DFT results

r2SCAN+rVV10 gives RbK2Br3 in P-3m1 an electron DOS mass mde of 0.38 m_0, a conduction band effective density of states Nc at room temperature of 5.9e+18 per cm³, an energy difference between the first and second conduction bands of 1.33 eV, a mh of 3.3 m_0, a valence-band density-of-states effective mass of 5.3 m_0 and a NV (300 K) of 3.1e+20 per cm³.